Q: What does r2SCAN give for thallium indium disulfide [R-3m, #166]?
A: The S 3p electron count per atom (filled states) is 4.7 and the S 3p-band center vs. VBM (occupied states) is -2.62 eV.

Task: estimate the r2SCAN result for Bi2F8Ra [C2/m, #12].
Answer: Bi 6s electron count per atom (filled states) 1.9, Bi 6s-band center vs. VBM (occupied states) -7.25 eV, Bi 6p electron count per atom (filled states) 0.9, Bi 6p-band center vs. VBM (occupied states) -4.21 eV, F 2p electron count per atom (filled states) 5.7 and F 2p-band center vs. VBM (occupied states) -2.79 eV

Task: estimate the r2SCAN+U+rVV10 result for Al2Br4I4Ti [C2/m, #12].
Answer: Al 3p electron count per atom (filled states) 1.6, Ti 3d electron count per atom (filled states) 2.7, Ti 3d-band center vs. VBM (occupied states) -0.90 eV, I 5p electron count per atom (filled states) 5.2, I 5p-band center vs. VBM (occupied states) -2.59 eV and Br 4p electron count per atom (filled states) 5.4

Q: What does r2SCAN+U give for Tl2UI2Br4 [C2/m]?
A: The Tl 6s electron count per atom (filled states) is 2.0, the Tl 6s-band center vs. VBM (occupied states) is -4.02 eV, the Tl 6p electron count per atom (filled states) is 0.7, the U 6d electron count per atom (filled states) is 2.3, the U 5f electron count per atom (filled states) is 2.8 and the U 5f-band center vs. VBM (occupied states) is -0.78 eV.

Q: What does r2SCAN give for BaLaGa [P4/nmm]?
A: The Ba 5p electron count per atom (filled states) is 5.9, the centre of gravity of the occupied Ba 5p states with respect to the Fermi energy is -14.25 eV, the La 5d electron count per atom (filled states) is 2.3, the centre of gravity of the occupied La 5d states with respect to the Fermi energy is -1.37 eV, the La 4f electron count per atom (filled states) is 0.1 and the centre of gravity of the occupied La 4f states with respect to the Fermi energy is -0.69 eV.

Q: What does r2SCAN give for Bi2HgO6Pd [R3, #146]?
A: The Pd 4d electron count per atom (filled states) is 7.9, the Pd 4d-band center vs. VBM (occupied states) is -3.89 eV, the O 2p electron count per atom (filled states) is 5.0 and the O 2p-band center vs. VBM (occupied states) is -3.15 eV.

Task: estimate the r2SCAN result for BaGaPtZn2 [Imm2, #44].
Answer: Ba 5p electron count per atom (filled states) 6.0, centre of gravity of the occupied Ba 5p states with respect to the Fermi energy -13.40 eV, Pt 5d electron count per atom (filled states) 9.3, centre of gravity of the occupied Pt 5d states with respect to the Fermi energy -3.15 eV, Zn 3d electron count per atom (filled states) 10 and centre of gravity of the occupied Zn 3d states with respect to the Fermi energy -7.41 eV

Q: What does r2SCAN give for Au2C3N3Ti8 [P-3m1, #164]?
A: The Ti 3d electron count per atom (filled states) is 2.7, the centre of gravity of the occupied Ti 3d states with respect to the Fermi energy is -3.02 eV, the Au 5d electron count per atom (filled states) is 9.6, the centre of gravity of the occupied Au 5d states with respect to the Fermi energy is -4.80 eV, the C 2p electron count per atom (filled states) is 3.4 and the centre of gravity of the occupied C 2p states with respect to the Fermi energy is -3.35 eV.